First-principles data

Mg₄Pd₁₅Sn (P4/mmm) | r²SCAN | 450 nm reflectance 62 % | 550 nm reflectance 60 % | 633 nm reflectance 59 % | 650 nm reflectance 59 %
SrPdAl (Pnma) | r²SCAN | 450 nm reflectance 58 % | 550 nm reflectance 58 % | 633 nm reflectance 56 % | 650 nm reflectance 56 %